r2SCAN predicts that Li2Mg2Si4O11 (P-1) (for T = 300 K) has a frequency below which heat is carried (50%) of 55 cm-1 and a frequency below which heat is carried (90%) of 318 cm-1. r2SCAN gives CaRu2O6 (P-31m) (for T = 600 K) a frequency below which heat is carried (50%) of 81 cm-1 and a frequency below which heat is carried (90%) of 206 cm-1. r2SCAN predicts that PdIn6Ga2O8 (Fm-3m) (for T = 600 K) has a frequency below which heat is carried (50%) of 54 cm-1 and a frequency below which heat is carried (90%) of 131 cm-1. r2SCAN gives Y3RuO7 (Amm2) (for T = 300 K) a frequency below which heat is carried (50%) of 62 cm-1 and a frequency below which heat is carried (90%) of 279 cm-1. r2SCAN+rVV10 predicts that MgMn3Se4 (Pmn2_1) (for T = 300 K) has a frequency below which heat is carried (50%) of 35 cm-1 and a frequency below which heat is carried (90%) of 76 cm-1. r2SCAN+rVV10 gives 3R-zirconium dichloride (for T = 600 K) a frequency below which heat is carried (50%) of 93 cm-1 and a frequency below which heat is carried (90%) of 147 cm-1. r2SCAN+rVV10 predicts that rubidium tetrathiomolybdate (Pnma) (for T = 300 K) has a frequency below which heat is carried (50%) of 28 cm-1 and a frequency below which heat is carried (90%) of 62 cm-1. r2SCAN predicts that Ca2YbRuO6 (P2_1/c) (for T = 600 K) has a frequency below which heat is carried (50%) of 58 cm-1 and a frequency below which heat is carried (90%) of 187 cm-1. r2SCAN+rVV10 gives AgAlTe2 (I-42d) (at 300 K) a frequency below which heat is carried (50%) of 21 cm-1 and a frequency below which heat is carried (90%) of 82 cm-1. r2SCAN predicts that BaAl2P2 (P2_1/c) (for T = 300 K) has a frequency below which heat is carried (50%) of 37 cm-1 and a frequency below which heat is carried (90%) of 142 cm-1. r2SCAN predicts that LaAuO2 (Immm) (at 600 K) has a frequency below which heat is carried (50%) of 42 cm-1 and a frequency below which heat is carried (90%) of 151 cm-1. r2SCAN+rVV10 predicts that ordered W0.5Mo0.5Te0.5Se0.5S (P3m1) (for T = 600 K) has a frequency below which heat is carried (50%) of 88 cm-1 and a frequency below which heat is carried (90%) of 141 cm-1. r2SCAN predicts that BeZnSi2As4 (I-4) (at 600 K) has a frequency below which heat is carried (50%) of 57 cm-1 and a frequency below which heat is carried (90%) of 115 cm-1. r2SCAN predicts that zircon dysprosium vanadate (for T = 600 K) has a frequency below which heat is carried (50%) of 66 cm-1 and a frequency below which heat is carried (90%) of 267 cm-1. r2SCAN+rVV10 gives yttrium(III) telluride (Fddd) (for T = 600 K) a frequency below which heat is carried (50%) of 30 cm-1 and a frequency below which heat is carried (90%) of 83 cm-1. r2SCAN gives Mg2ZnO3 (Cmc2_1) (for T = 600 K) a frequency below which heat is carried (50%) of 84 cm-1 and a frequency below which heat is carried (90%) of 245 cm-1. r2SCAN+U predicts that Sc3CrO6 (R-3) (for T = 300 K) has a frequency below which heat is carried (50%) of 94 cm-1 and a frequency below which heat is carried (90%) of 233 cm-1. r2SCAN gives 15R-zinc sulphide (for T = 300 K) a frequency below which heat is carried (50%) of 50 cm-1 and a frequency below which heat is carried (90%) of 96 cm-1. r2SCAN gives BaYGe4N7 (P6_3mc) (for T = 600 K) a frequency below which heat is carried (50%) of 61 cm-1 and a frequency below which heat is carried (90%) of 234 cm-1. r2SCAN+rVV10 predicts that Au3F8 (P2_1/c) (for T = 300 K) has a frequency below which heat is carried (50%) of 31 cm-1 and a frequency below which heat is carried (90%) of 88 cm-1. r2SCAN+rVV10 predicts that Te2Se (P6_3mc) (for T = 300 K) has a frequency below which heat is carried (50%) of 34 cm-1 and a frequency below which heat is carried (90%) of 103 cm-1. r2SCAN+U gives VB4O7 (Cmcm) (for T = 600 K) a frequency below which heat is carried (50%) of 123 cm-1 and a frequency below which heat is carried (90%) of 455 cm-1. r2SCAN+rVV10 predicts that SrZnCl4 (I4_1/a) (for T = 300 K) has a frequency below which heat is carried (50%) of 37 cm-1 and a frequency below which heat is carried (90%) of 116 cm-1. r2SCAN+rVV10 gives ZnRh2Te4 (Fd-3m) (for T = 300 K) a frequency below which heat is carried (50%) of 36 cm-1 and a frequency below which heat is carried (90%) of 95 cm-1.